Computed values

Ti₄CrAl₃ [#123]
functional: DFT (r2SCAN)
shear elastic modulus: 57.2 GPa
tensile modulus: 149 GPa
Poisson's ratio ν: 0.30
volumetric mass density: 4.32 g/cm^3
inverse volume compressibility: 123 GPa
elastic anisotropy index Aᵁ: 2.3

CdTe3 [Im-3m]
functional: r²SCAN+rVV10
shear elastic modulus: 22 GPa
tensile modulus: 58 GPa

MnCoSn4 [I4/m]
functional: DFT (r2SCAN)
shear elastic modulus: 40.5 GPa
tensile modulus: 103 GPa
Poisson's ratio ν: 0.27
volumetric mass density: 8.06 g/cm^3
inverse volume compressibility: 74.3 GPa
elastic anisotropy index Aᵁ: 0.89

Th₂SbON [#156]
functional: r²SCAN+rVV10
shear elastic modulus: 66 GPa
tensile modulus: 168 GPa

Ca₂ZnN [#63]
functional: DFT (r2SCAN)
shear elastic modulus: 18.5 GPa
tensile modulus: 49.1 GPa
Poisson's ratio ν: 0.33
volumetric mass density: 3.25 g/cm^3
inverse volume compressibility: 44.6 GPa
elastic anisotropy index Aᵁ: 5.8

BiCuO₂ [#194]
functional: DFT (r2SCAN)
shear elastic modulus: 20.0 GPa
tensile modulus: 56.6 GPa
Poisson's ratio ν: 0.41
volumetric mass density: 7.35 g/cm^3
inverse volume compressibility: 106 GPa
elastic anisotropy index Aᵁ: 3.3

Zn2Co3MoS8 [P-43m]
functional: DFT (r2SCAN)
shear elastic modulus: 61 GPa
tensile modulus: 156 GPa

TaAuZn [#129]
functional: DFT (r2SCAN)
shear elastic modulus: 45.6 GPa
tensile modulus: 125 GPa
Poisson's ratio ν: 0.37
volumetric mass density: 15 g/cm^3
inverse volume compressibility: 158 GPa
elastic anisotropy index Aᵁ: 0.74